Computed values

| Compound | Space group | System | Functional | Result |
|---|---|---|---|---|
| CaNiAl9 | P63/mmc | (10-11) surface, ending in Al over Al and 4 Al | r²SCAN | Al surface-atom displacement along the outward normal, referenced to the slab center -0.07 Å |
| B2NbNi | Pnma | (001) facet, top layer B, then Nb | r²SCAN | B surface-atom displacement along the outward normal, referenced to the slab center -0.06 Å |
| K-phase YSiO2N | C2/c | (110) surface, ending in N over Si | r²SCAN | N surface-atom displacement along the outward normal, referenced to the slab center 0.07 Å |
| D03 LaMg3 | - | (111) facet, top layer half a plane of Mg, then Mg and La | r²SCAN | Mg surface-atom displacement along the outward normal, referenced to the slab center -0.35 Å |